{"compound": "monoclinic F2HgO4Zr2", "space_group": "C2/m, No. 12", "method": "r²SCANh", "formation energy [eV/atom]": -3.03}
{"compound": "trigonal Al2Si2Sr", "space_group": "P-3m1, No. 164", "method": "DFT-PBEsol", "formation energy [eV/atom]": -0.30}